Calculated properties

formula & symmetry & theory & remark & magnetic moment [μB/formula unit] \\
\hline
BaCd$_2$Sb$_2$ & P$\bar{3}$m1 & r²SCAN+rVV10 & - & 0.00 \\
Ge$_2$VBiS$_5$ & P3m1 & DFT-LDA & another spin order may be lower & 2.00 \\